MnPd5S (space group P4/mmm)
functional: r2SCAN + SOC
magnetocrystalline anisotropy energy: -0.22 meV per magnetic atom

Hf2ZrFe (space group Cmcm)
functional: r2SCAN + SOC
magnetocrystalline anisotropy energy: 0.21 meV per magnetic atom